First-principles data

Ba2LaRuO6 [R-3] / DFT-r2SCAN / phonon entropy at 50 K 31 J/(mol K) / phonon entropy at 100 K 90 J/(mol K) / phonon entropy at 200 K 193 J/(mol K) / phonon entropy at 298 K 271 J/(mol K) / phonon entropy at 600 K 429 J/(mol K) / phonon entropy at 1000 K 553 J/(mol K)